Computed values

1. MgAs4 in P41212, S on As's site, site 8b at 0.02 0.9 0.13, in the growth that favours it most: r2SCAN with HSE06 band edges defect formation energy at the valence band maximum (q = +1) 1.01 eV, defect formation energy at the valence band maximum (q = 0) 1.95 eV, defect formation energy at the valence band maximum (q = -1) 3.24 eV
2. YPtAuAg in No. 119, [001] axis strained uniaxially by +1%: GGA-PBEsol (remark: without LO-TO splitting) highest-frequency Γ mode without LO–TO splitting 194 1/cm
3. CaPd5B2 in No. 71: r²SCAN (remark: elastically unstable) elastic stiffness constant C11 193 GPa, elastic stiffness constant C12 109 GPa, elastic stiffness constant C13 131 GPa, elastic stiffness constant C22 230 GPa, elastic stiffness constant C23 152 GPa, elastic stiffness constant C33 188 GPa
4. CuFeI2Br2 in No. 1: r2SCAN+U+rVV10 principal EFG component V_zz at the Cu site -1.07 ×10²¹ V/m², EFG asymmetry (Cu) 0.13, magnitude of the Cu quadrupole coupling constant 5.68 MHz, max. NQR freq. (Cu) 2.85 MHz, principal EFG component V_zz at the Fe site 1.51 ×10²¹ V/m², EFG asymmetry (Fe) 0.17